Calculations on PtSn4 (space group Ccce) with DFT (r2SCAN) yield an optical reflectivity R at 450 nm of 68 %, an optical reflectivity R at 550 nm of 66 %, an optical reflectivity R at 633 nm of 66 % and an optical reflectivity R at 650 nm of 66 %.

Calculations on BaAg10Zn2 (space group Fmmm) with DFT (r2SCAN) yield a worst-axis resistivity scaling figure of merit ρ_0 × λ of 17.6 ×10⁻¹⁶ Ω m².

Calculations on monoclinic Cu₂Ag₅Au₄ (space group P2/m) with DFT (r2SCAN) yield a worst-axis resistivity scaling figure of merit ρ_0 × λ of 15.5 ×10⁻¹⁶ Ω m².

Calculations on SrGeF6 (space group R-3) with DFT (LDA) (remark: doubtful: it relaxed to a cell whose proportions differ from the given one's by over 8%) yield a theoretical E_g (direct) of 6.055 eV.

Calculations on hexagonal LaRh₄Cu (space group P6̄m2) with DFT (r2SCAN) yield a free-carrier plasma energy without interband screening of 4.18 eV, an unscreened plasma energy (minimum over polarisation directions) of 3.05 eV, an energy of the lowest plasmon mode of 9.92 eV, a Q_LSP (−ε′/ε″) at 633 nm of 0.32, an α_s (opaque sample) of 33 % and a T_vis of a 10 nm film of 17 %.

Calculations on hexagonal WSSe (space group P6̄m2) (+1% biaxial strain in the (0001) plane, other dimensions held) with GLLB-SC yield an average electron effective mass of 0.41 m0.

With DFT (r2SCAN), we obtain for tetragonal ScIn₂ (space group I4₁/amd) a CIE 1976 lightness of 83, a CIE 1976 a* coordinate of 0.00, a CIELAB yellow-blue coordinate b* of 4 and a C* (CIELAB color) of 4.

With r²SCAN+U, we obtain for orthorhombic ZnVO₃ (space group Pnma) a V–O nearest-neighbor distance of 1.84 angstrom and a Zn–O nearest-neighbor distance of 2.00 angstrom.